{"compound": "lithium palladium bromide Li2PdBr5", "space_group": "No. 63", "method": "r²SCAN+rVV10", "d_interlayer (bulk) [angstrom]": 6.40, "closest interlayer contact distance [angstrom]": 3.08}